{"compound": "amorphous Si–Al–O–N (31.6 at.% Si, 10.5 at.% Al, 15.6 at.% O and 42.2 at.% N)", "method": "r²SCAN+rVV10", "remark": "a learned potential made the glass", "Cahill-Pohl minimum thermal conductivity at 300 K [W/(m K)]": 1.5, "Cahill-Pohl minimum thermal conductivity at high temperature [W/(m K)]": 2.2, "longitudinal speed of sound [km/s]": 9.33, "transverse speed of sound [km/s]": 5.29}
{"compound": "non-crystalline Si0.88Zr0.12O0.24N1.17", "method": "r²SCAN+rVV10", "remark": "a learned potential made the glass", "Cahill-Pohl minimum thermal conductivity at 300 K [W/(m K)]": 1.5, "Cahill-Pohl minimum thermal conductivity at high temperature [W/(m K)]": 2.0, "longitudinal speed of sound [km/s]": 8.75, "transverse speed of sound [km/s]": 4.92}
{"compound": "non-crystalline In2O3-SnO2-ZnO (molar ratio 23.5:43.2:33.3)", "method": "r²SCAN+rVV10", "remark": "a learned potential made the glass", "Cahill-Pohl minimum thermal conductivity at 300 K [W/(m K)]": 0.92, "Cahill-Pohl minimum thermal conductivity at high temperature [W/(m K)]": 1.0, "longitudinal speed of sound [km/s]": 5.11, "transverse speed of sound [km/s]": 2.52}
{"compound": "non-crystalline ZrO2–HfO2–Al2O3 (64.9 mol% ZrO2, 27 mol% HfO2, 8.1 mol% Al2O3)", "method": "r²SCAN+rVV10", "remark": "a learned potential made the glass", "Cahill-Pohl minimum thermal conductivity at 300 K [W/(m K)]": 1.1, "Cahill-Pohl minimum thermal conductivity at high temperature [W/(m K)]": 1.2, "longitudinal speed of sound [km/s]": 5.72, "transverse speed of sound [km/s]": 3.01}